Computed values

SrPtN (P4/mmm) / r2SCAN / sunlight absorbed by an opaque piece: 53 % / width of hyperbolic range: 2.58 eV / mean interband ε2 from 800 to 2500 nm: 3.0
CuCdAlTe$_3$ (Cm) / r²SCAN+SOC (remark: The undoped crystal's own electrons and holes change the coefficient by 10 μV/K or more up to 10¹⁸ per cm³ at 900 K, and the second set's often at heavier doping and lower temperature too. Those values hang on the gap, and on giving electrons and holes the same relaxation time. r2SCAN usually makes a gap too narrow. HSE06 gives these bands a gap of 1.36 eV) / undoped conductivity over relaxation time (best conducting, 600 K): 0.00067 ×10¹⁸ per Ω m s / undoped conductivity over relaxation time (best conducting, 900 K): 0.031 ×10¹⁸ per Ω m s / undoped conductivity over relaxation time (second, 600 K): 0.00034 ×10¹⁸ per Ω m s / undoped conductivity over relaxation time (second, 900 K): 0.012 ×10¹⁸ per Ω m s / undoped conductivity over relaxation time (third, 600 K): 0.00022 ×10¹⁸ per Ω m s / undoped conductivity over relaxation time (third, 900 K): 0.0070 ×10¹⁸ per Ω m s
antifluorite sodium selenide / r²SCAN+rVV10 shifted to the HSE06 gap / onset of direct absorption at 10 per μm: 3.85 eV / direct absorption at 589 nm: 0.00 per μm / efficiency of an ideal solar cell 0.5 μm thick by direct absorption: 3.9 %
Ba3MoS6 (P1) / r2SCAN / density: 3.93 g/cm³ / energy above competing phases: 60 meV/atom / cohesive energy: 4.65 eV/atom